Calculated properties

r2SCAN meta-GGA gives Ba4Pt2Au5 in #10 a spectral reflectance R(λ) at 450 nm of 37 %, a spectral reflectance R(λ) at 550 nm of 39 %, a spectral reflectance R(λ) at 633 nm of 41 % and a spectral reflectance R(λ) at 650 nm of 41 %. r2SCAN meta-GGA gives Sr11In3Ga4 in #225 a mean force-constant self-term for Sr of 41 N/m, a mean force-constant self-term for In of 38 N/m and a mean force-constant self-term for Ga of 61 N/m. r2SCAN meta-GGA predicts that SrGeRuO5 in #15 (absolute temperature 600 K) has an upper cut-off frequency enclosing 50% of the integrated spectral thermal conductivity κ(ω) for 100 nm grains of 82 cm-1 and an upper cut-off frequency enclosing 90% of the integrated spectral thermal conductivity κ(ω) for 100 nm grains of 302 cm-1. r2SCAN meta-GGA gives Sc2CuZn2 in #12 an imaginary part of the interband dielectric function at 0.5 eV of 102, an imaginary part of the interband dielectric function at 0.75 eV of 54, an imaginary part of the interband dielectric function at 1 eV of 37, an imaginary part of the interband dielectric function at 1.25 eV of 28, an imaginary part of the interband dielectric function at 1.5 eV of 20 and an imaginary part of the interband dielectric function at 2 eV of 11.